formula & space group & case & functional & remark & result \\
\hline
rhombohedral MgGa2S4 & R-3m & - & r2SCAN+rVV10 shifted to the HSE06 gap & - & refractive index in the long-wavelength limit 2.31; high-frequency dielectric constant 5.33; optical constant n at 589 nm 2.41; birefringence Δn at long wavelengths 0.086; refractive-index anisotropy at 589 nm 0.094; photon energy at which the direct absorption coefficient reaches 1 μm⁻¹ 3.22 eV \\
CoO2 & C2/m & at 300 K & r2SCAN+U+rVV10 & - & third-order anharmonic force in classically sampled thermal configurations as a percent of the harmonic force 12; percentage share of four-phonon interactions in the scattering of heat-conducting phonons 5; tunnelling contribution as a percentage of thermal conductivity 0.00 \\
monoclinic Cs8Au3I4 & C2/m & - & r2SCAN+rVV10 & - & mean Bader effective charge QB of Cs 0.76 e; mean Bader effective charge QB of Au -0.83 e; mean Bader effective charge QB of I -0.81 e \\
Ho7PtI12 & R-3 & (11-20) surface, ending in I over I, from the bulk band edges & r2SCAN+rVV10 & 4f levels left out & surface electron affinity 3.51 eV \\